With r2SCAN+rVV10, we obtain for melt-quenched amorphous SiN0.695 (mass density 2.867 g cm⁻³) (remark: a learned potential made the glass) a phonon contribution to the entropy at 300 K of 1.56 k_B per atom and a zero-point energy of 94.2 meV per atom.
With r2SCAN, we obtain for Np2N [P-3m1] an energy above hull (E_hull) of 9 meV per atom, an E_coh per atom of 5.53 eV atom⁻¹, a density of states at the Fermi level of 1.06 per eV per atom, a bare electronic specific heat coefficient γ of 7.50 mJ/(mol K²), a mass per unit volume of 18.72 g/cm³ and a formation energy per atom including spin-orbit coupling of -1.020 eV atom⁻¹.
With PBEsol+DMFT, we obtain for RuCu3Ni5 [Imm2] an electronic specific heat coefficient Cel/T of 95.31 mJ/(mol K²).
Calculations on Zr8Sn2Sb [C2/m] with r2SCAN yield an energy above hull (E_hull) of 110 meV per atom, an E_coh per atom of 5.37 eV atom⁻¹, a density of states at the Fermi level of 0.90 per eV per atom, a bare electronic specific heat coefficient γ of 23.3 mJ/(mol K²), a mass per unit volume of 7.29 g/cm³ and a formation energy per atom including spin-orbit coupling of -0.407 eV atom⁻¹.